1. TaRh (space group P4/mmm, no. 123): BLYP cell volume V (2 atoms) 33.22 Å³
2. HfNbMo (space group Imma, no. 74): PBEsol cell volume V 220.3 Å³, number of atoms in the cell 12, volume per atom 18.36 Å³
3. CeCl6F2 (space group P-1): r2SCAN+rVV10 cell volume V (9 atoms) 215.1 Å³
4. Cd2HgSe3 (space group I-4m2, no. 119): PET-OMAD-S (machine-learned potential) cell volume V 340.3 Å³, number of formula units Z 2, volume per atom 28.36 Å³
5. UMn4P2 (space group P42/mnm, no. 136): LDA cell volume V 169.8 Å³, number of formula units Z 2
6. Y4CNS2 (space group P2/m, no. 10): vdW-DF cell volume V 151.8 Å³, number of formula units Z 1
7. Mg2Zr3TiO10 (space group Cm, no. 8): HSE06 cell volume V 411.8 Å³, number of formula units Z 2
8. Bi2Te3 (space group R-3m): PBE+D3(BJ) cell volume V (hexagonal axes, 15 atoms) 504.4 Å³
9. alpha-TiO: SevenNet-l3i5 (machine-learned potential) cell volume V (20 atoms) 217.5 Å³
10. stolzite (PbWO4): r²SCAN cell volume V (24 atoms) 361.4 Å³
11. LiV4Fe3O12 (space group R-3, no. 148): PBE+U cell volume V (hexagonal axes) 619.8 Å³, number of atoms in the cell 60
12. Cu3BrI2 (space group Cc, no. 9): vdW-DF cell volume V 680.2 Å³, number of formula units Z 4
13. ZnHgSSe (space group R3m, no. 160): Stillinger-Weber (force field) cell volume V (hexagonal axes, 12 atoms) 288.2 Å³
14. TiGeO4 (space group P-421m): MACE-MPA-0 (machine-learned potential) cell volume V 121.8 Å³, number of atoms in the cell 12, volume per atom 10.15 Å³
15. MnP-type PdSn: PBEsol cell volume V 151.8 Å³, number of formula units Z 4
16. Ga3Al3As2Sb4 (space group P3m1, no. 156): PET-MAD-S 1.6 (machine-learned potential) cell volume V 326.5 Å³, number of atoms in the cell 12